First-principles data

| Compound | Symmetry | Case | Theory | Remark | Result | experimental value |
|---|---|---|---|---|---|---|
| NaLi2IrCl6 | R3, no. 146 | - | r²SCAN | - | hole effective mass in the ab plane 3.5 mₑ; c-axis hole effective mass 2.6 mₑ | - |
| Li2NiSn | F-43m, no. 216 | - | r²SCAN | - | G 41 GPa; E 102 GPa | - |
| BiScTeO6(10-12) slab | P-31c, no. 163 | O termination above O and O | r²SCAN | - | surface LUMO depth below the bulk conduction band minimum 0.10 eV; average surface stress (f_xx + f_yy)/2 (positive in tension) 0.3 N/m | - |
| Na2NiO2 | Cmc21 | - | r2SCAN+U | - | dimensionless Fröhlich coupling strength for electrons 4.44; electron polaron stabilization energy 232 meV; average ħω_LO 51 meV | - |
| Ti4Be5Si3 | P2/m | spin-orbit: if heavy | r²SCAN | - | electrical resistivity of a square nanowire 8 nm wide at room temperature (r2SCAN, with any SOC correction) 29.8 micro-ohm cm | - |
| BaGa(BO3)F2 | P63/m, no. 176 | V_Ga defect | r2SCAN with HSE06 band edges | - | E_ZPL (electron capture, initial charge -2) 3.97 eV; Franck–Condon relaxation energy on electron trapping by the -2 charge state 1.07 eV; average phonon energy for electron capture in charge state -2 87 meV; classical ΔE_b for nonradiative electron capture at charge -2 1.96 eV; PL peak position for radiative electron capture by the -2 charge state 2.90 eV; free-to-bound emission linewidth at room temperature (electron capture in charge state -2) 0.74 eV | - |
| Mg2CdTe3 | Cc, no. 9 | - | an optimally tuned hybrid with spin-orbit coupling | - | calculated E_g 3.1 eV | - |
| Cd3ZnS2Se2 | Cmm2 | neutral Zn-on-Cd antisite (site 1 of 2), 32-atom cell, from the pure elements | AM05 | - | formation energy -0.2 eV | - |
| AuRh7 | Fm-3m, no. 225 | - | GGA-PBEsol | without LO-TO splitting | maximum zone-center phonon frequency (no LO-TO splitting) 245 1/cm | - |
| C13H9AgN4O3 | Cc | - | HSE | - | calculated direct gap E_g^dir 2.73 eV; calculated E_g^SOC 2.66 eV | - |
| orthorhombic dinickel germanide | - | - | r²SCAN | - | absorptive part of the interband relative permittivity at 0.5 eV 43; absorptive part of the interband relative permittivity at 0.75 eV 46; absorptive part of the interband relative permittivity at 1 eV 36; absorptive part of the interband relative permittivity at 1.25 eV 28; absorptive part of the interband relative permittivity at 1.5 eV 24; absorptive part of the interband relative permittivity at 2 eV 16 | - |
| auric chloride | P21/c, no. 14 | - | r2SCAN+rVV10 | - | hull distance 0.0 meV per atom; E_coh 2.39 eV/atom; crystal density 4.91 g/cm3; formation energy with SOC -0.468 eV/atom | density 4.7 g/cm³, formation enthalpy -0.307 eV/atom (298 K) |